Simulation summary

RuSi (R-3m) / PBEsol+DMFT / largest lasting moment of a d shell in the paramagnet: 0.000 μB / largest instantaneous moment of a d shell: 1.400 μB / mass enhancement of the quasiparticles: 1.053
h-ScRuSi / SCAN (remark: doubtful: it includes the strain energy of another functional's geometry) / formation energy: -0.97 eV per atom
orthorhombic LaY2Co (Cmcm) / r²SCAN / mean Bader charge (La): 0.42 e / mean Bader charge (Y): 0.90 e / mean Bader charge (Co): -2.22 e
Cs2Tl2CdF6 (C2/m) / HSE / computed band gap: 4.93 eV